First-principles data

ScAg₃As₂O₈ [C2/m, monoclinic], under 6 GPa
functional: PBEsol
lowest q = 0 optical phonon frequency ν_opt (minus sign if imaginary): -52.44 cm-1